Computed values

[r2SCAN] hexagonal Co3Rh in P63/mmc: distance to the convex hull = 19 meV/atom, cohesive energy of the solid = 4.90 eV atom⁻¹, density of states at the Fermi level = 0.71 per eV per atom, bare electronic specific heat coefficient γ = 6.72 mJ/(mol K²), volumetric mass density = 9.98 g cm⁻³
[r2SCAN] Au8Zn in Immm: distance to the convex hull = 7 meV/atom, cohesive energy of the solid = 3.27 eV atom⁻¹, density of states at the Fermi level = 0.29 per eV per atom, bare electronic specific heat coefficient γ = 6.21 mJ/(mol K²), volumetric mass density = 17.64 g cm⁻³, ΔEf with SOC = -0.062 eV atom⁻¹
[r2SCAN] hexagonal Nb2Cu3Al in P63/mmc: distance to the convex hull = 40 meV/atom, cohesive energy of the solid = 4.84 eV atom⁻¹, density of states at the Fermi level = 0.81 per eV per atom, bare electronic specific heat coefficient γ = 11.46 mJ/(mol K²), volumetric mass density = 7.94 g cm⁻³
[r2SCAN] Y5As3 in P63/mcm: distance to the convex hull = 105 meV/atom, cohesive energy of the solid = 4.91 eV atom⁻¹, density of states at the Fermi level = 0.67 per eV per atom, bare electronic specific heat coefficient γ = 12.64 mJ/(mol K²), volumetric mass density = 5.80 g cm⁻³
[r2SCAN] rhombohedral Y2Fe15Co2 in R-3m: distance to the convex hull = 65 meV/atom, cohesive energy of the solid = 4.61 eV atom⁻¹, density of states at the Fermi level = 0.49 per eV per atom, bare electronic specific heat coefficient γ = 22.0 mJ/(mol K²), volumetric mass density = 7.24 g cm⁻³
[r2SCAN] trigonal Ba6PtAg in P-31c: distance to the convex hull = 14 meV/atom, cohesive energy of the solid = 2.94 eV atom⁻¹, density of states at the Fermi level = 0.68 per eV per atom, bare electronic specific heat coefficient γ = 12.80 mJ/(mol K²), volumetric mass density = 4.40 g cm⁻³, ΔEf with SOC = -0.327 eV atom⁻¹
[r2SCAN] tetragonal Zr2Ru5ZnB2 in P4/mbm: distance to the convex hull = 0.0 meV/atom, cohesive energy of the solid = 6.24 eV atom⁻¹, density of states at the Fermi level = 0.71 per eV per atom, bare electronic specific heat coefficient γ = 16.8 mJ/(mol K²), volumetric mass density = 9.67 g cm⁻³
[r2SCAN] tetragonal V3P2 in P4/m: distance to the convex hull = 0.0 meV/atom, cohesive energy of the solid = 5.08 eV atom⁻¹, density of states at the Fermi level = 0.43 per eV per atom, bare electronic specific heat coefficient γ = 5.05 mJ/(mol K²), volumetric mass density = 5.43 g cm⁻³
[r2SCAN] Pd8Bi2As in C2/m: distance to the convex hull = 37 meV/atom, cohesive energy of the solid = 3.92 eV atom⁻¹, density of states at the Fermi level = 0.47 per eV per atom, bare electronic specific heat coefficient γ = 12.1 mJ/(mol K²), volumetric mass density = 11.86 g cm⁻³, ΔEf with SOC = -0.221 eV atom⁻¹
[r2SCAN] orthorhombic Mg6Ni2In in Immm: distance to the convex hull = 20 meV/atom, cohesive energy of the solid = 2.55 eV atom⁻¹, density of states at the Fermi level = 0.42 per eV per atom, bare electronic specific heat coefficient γ = 8.91 mJ/(mol K²), volumetric mass density = 3.67 g cm⁻³
[r2SCAN] tetragonal Zr5Ru4Al in P4/mmm: distance to the convex hull = 53 meV/atom, cohesive energy of the solid = 6.36 eV atom⁻¹, density of states at the Fermi level = 0.46 per eV per atom, bare electronic specific heat coefficient γ = 10.9 mJ/(mol K²), volumetric mass density = 8.32 g cm⁻³
[r2SCAN] W3MnIr4 in I4/mmm: distance to the convex hull = 55 meV/atom, cohesive energy of the solid = 7.24 eV atom⁻¹, density of states at the Fermi level = 0.49 per eV per atom, bare electronic specific heat coefficient γ = 9.28 mJ/(mol K²), volumetric mass density = 19.58 g cm⁻³, ΔEf with SOC = -0.282 eV atom⁻¹
[r2SCAN] rhombohedral Li4CuPu3S8 in R-3m: distance to the convex hull = 60 meV/atom, cohesive energy of the solid = 4.29 eV atom⁻¹, density of states at the Fermi level = 0.60 per eV per atom, bare electronic specific heat coefficient γ = 22.6 mJ/(mol K²), volumetric mass density = 5.65 g cm⁻³, ΔEf with SOC = -1.569 eV atom⁻¹
[r2SCAN] orthorhombic TaSeS2 in Pnma: distance to the convex hull = 92 meV/atom, cohesive energy of the solid = 4.91 eV atom⁻¹, density of states at the Fermi level = 0.17 per eV per atom, bare electronic specific heat coefficient γ = 1.64 mJ/(mol K²), volumetric mass density = 5.94 g cm⁻³, ΔEf with SOC = -0.805 eV atom⁻¹
[r2SCAN] NiCu4Al5 in C2/m: distance to the convex hull = 31 meV/atom, cohesive energy of the solid = 4.13 eV atom⁻¹, density of states at the Fermi level = 0.23 per eV per atom, bare electronic specific heat coefficient γ = 5.5 mJ/(mol K²), volumetric mass density = 5.54 g cm⁻³
[r2SCAN] monoclinic YZrFe2Ge2C in Cm: distance to the convex hull = 84 meV/atom, cohesive energy of the solid = 5.47 eV atom⁻¹, density of states at the Fermi level = 0.33 per eV per atom, bare electronic specific heat coefficient γ = 5.53 mJ/(mol K²), volumetric mass density = 6.82 g cm⁻³
[r2SCAN] Nb3BP in Cmcm: distance to the convex hull = 99 meV/atom, cohesive energy of the solid = 6.58 eV atom⁻¹, density of states at the Fermi level = 0.46 per eV per atom, bare electronic specific heat coefficient γ = 5.40 mJ/(mol K²), volumetric mass density = 7.30 g cm⁻³
[r2SCAN] hexagonal NiAl6Si2 in P-62m: distance to the convex hull = 77 meV/atom, cohesive energy of the solid = 4.06 eV atom⁻¹, density of states at the Fermi level = 0.33 per eV per atom, bare electronic specific heat coefficient γ = 6.93 mJ/(mol K²), volumetric mass density = 3.36 g cm⁻³
[r2SCAN] tetragonal TiPd5Al2 in I4/mmm: distance to the convex hull = 5 meV/atom, cohesive energy of the solid = 4.83 eV atom⁻¹, density of states at the Fermi level = 0.35 per eV per atom, bare electronic specific heat coefficient γ = 6.56 mJ/(mol K²), volumetric mass density = 9.10 g cm⁻³
[r2SCAN] trigonal Pd3Pt4Au2 in P3m1: distance to the convex hull = 98 meV/atom, cohesive energy of the solid = 4.62 eV atom⁻¹, density of states at the Fermi level = 1.17 per eV per atom, bare electronic specific heat coefficient γ = 24.75 mJ/(mol K²), volumetric mass density = 17.39 g cm⁻³, ΔEf with SOC = 0.029 eV atom⁻¹
[r2SCAN] tetragonal Mg2Ir4AlSi3 in P-4m2: distance to the convex hull = 61 meV/atom, cohesive energy of the solid = 5.70 eV atom⁻¹, density of states at the Fermi level = 0.26 per eV per atom, bare electronic specific heat coefficient γ = 6.1 mJ/(mol K²), volumetric mass density = 9.69 g cm⁻³, ΔEf with SOC = -0.727 eV atom⁻¹
[r2SCAN] LaMg4In15 in P4/mmm: distance to the convex hull = 29 meV/atom, cohesive energy of the solid = 2.50 eV atom⁻¹, density of states at the Fermi level = 0.41 per eV per atom, bare electronic specific heat coefficient γ = 19.4 mJ/(mol K²), volumetric mass density = 6.55 g cm⁻³
[r2SCAN] cubic La12Ni6Si in Im-3: distance to the convex hull = 36 meV/atom, cohesive energy of the solid = 4.46 eV atom⁻¹, density of states at the Fermi level = 1.03 per eV per atom, bare electronic specific heat coefficient γ = 46.2 mJ/(mol K²), volumetric mass density = 6.54 g cm⁻³
[r²SCAN+rVV10] MgGaBi2 in P4/mmm: distance to the convex hull = 204 meV/atom, cohesive energy of the solid = 2.41 eV atom⁻¹, density of states at the Fermi level = 0.54 per eV per atom, bare electronic specific heat coefficient γ = 5.12 mJ/(mol K²), volumetric mass density = 8.24 g cm⁻³, ΔEf with SOC = 0.080 eV atom⁻¹